First-principles data

CsRbCu2ZrSe4 (P2) by r2SCAN+rVV10 => mean atoms-in-molecules (AIM) charge on Cs 0.77 e, mean atoms-in-molecules (AIM) charge on Rb 0.81 e, mean atoms-in-molecules (AIM) charge on Cu 0.31 e, mean atoms-in-molecules (AIM) charge on Zr 1.81 e, mean atoms-in-molecules (AIM) charge on Se -1.00 e
Hf4NbGa3 (I4/mcm) by r²SCAN => mean atoms-in-molecules (AIM) charge on Hf 1.08 e, mean atoms-in-molecules (AIM) charge on Nb 0.29 e, mean atoms-in-molecules (AIM) charge on Ga -1.53 e
As2MoO9Rb2 (P-1) by r²SCAN => mean atoms-in-molecules (AIM) charge on Rb 0.91 e, mean atoms-in-molecules (AIM) charge on Mo 2.84 e, mean atoms-in-molecules (AIM) charge on As 2.80 e, mean atoms-in-molecules (AIM) charge on O -1.14 e
Nd3CBr5 (P-1) by r2SCAN+rVV10 => mean atoms-in-molecules (AIM) charge on Nd 1.72 e, mean atoms-in-molecules (AIM) charge on C -1.46 e, mean atoms-in-molecules (AIM) charge on Br -0.74 e
BaInPt (P213) by r²SCAN => mean atoms-in-molecules (AIM) charge on Ba 1.29 e, mean atoms-in-molecules (AIM) charge on Pt -1.48 e, mean atoms-in-molecules (AIM) charge on In 0.19 e
BaSrCa2Pd (P4/mmm) by r²SCAN => mean atoms-in-molecules (AIM) charge on Ba 0.84 e, mean atoms-in-molecules (AIM) charge on Sr -0.04 e, mean atoms-in-molecules (AIM) charge on Ca 0.91 e, mean atoms-in-molecules (AIM) charge on Pd -2.62 e
Au2BiNa4Sb (Amm2) by r2SCAN+rVV10 => mean atoms-in-molecules (AIM) charge on Na 0.81 e, mean atoms-in-molecules (AIM) charge on Au -0.71 e, mean atoms-in-molecules (AIM) charge on Bi -0.92 e, mean atoms-in-molecules (AIM) charge on Sb -0.92 e
AgMg4Pd2 (R-3m) by r²SCAN => mean atoms-in-molecules (AIM) charge on Mg 1.51 e, mean atoms-in-molecules (AIM) charge on Pd -2.46 e, mean atoms-in-molecules (AIM) charge on Ag -1.11 e
BrCl4Pb2Tl (C2/m) by r2SCAN+rVV10 => mean atoms-in-molecules (AIM) charge on Tl 0.74 e, mean atoms-in-molecules (AIM) charge on Pb 1.33 e, mean atoms-in-molecules (AIM) charge on Br -0.67 e, mean atoms-in-molecules (AIM) charge on Cl -0.68 e
Sc4AuCSb (Cmcm) by r²SCAN => mean atoms-in-molecules (AIM) charge on Sc 1.59 e, mean atoms-in-molecules (AIM) charge on Au -2.27 e, mean atoms-in-molecules (AIM) charge on C -2.23 e, mean atoms-in-molecules (AIM) charge on Sb -1.87 e
BaNi2Sb2 (P21/m) by r²SCAN => mean atoms-in-molecules (AIM) charge on Ba 1.23 e, mean atoms-in-molecules (AIM) charge on Ni -0.27 e, mean atoms-in-molecules (AIM) charge on Sb -0.34 e
Ca2Cu3NiSb4 (P-4m2) by r²SCAN => mean atoms-in-molecules (AIM) charge on Ca 1.44 e, mean atoms-in-molecules (AIM) charge on Ni -0.29 e, mean atoms-in-molecules (AIM) charge on Cu -0.20 e, mean atoms-in-molecules (AIM) charge on Sb -0.50 e
Pd8Sb2Sn (C2/m) by r²SCAN => mean atoms-in-molecules (AIM) charge on Pd -0.25 e, mean atoms-in-molecules (AIM) charge on Sn 0.81 e, mean atoms-in-molecules (AIM) charge on Sb 0.61 e
Fe6NbP4 (P-6m2) by r²SCAN => mean atoms-in-molecules (AIM) charge on Nb 1.37 e, mean atoms-in-molecules (AIM) charge on Fe 0.35 e, mean atoms-in-molecules (AIM) charge on P -0.87 e
NdPt (Cmcm) by r²SCAN => mean atoms-in-molecules (AIM) charge on Nd 1.56 e, mean atoms-in-molecules (AIM) charge on Pt -1.56 e
Cu4RhSc5 (P4/mmm) by r²SCAN => mean atoms-in-molecules (AIM) charge on Sc 1.51 e, mean atoms-in-molecules (AIM) charge on Rh -1.74 e, mean atoms-in-molecules (AIM) charge on Cu -1.46 e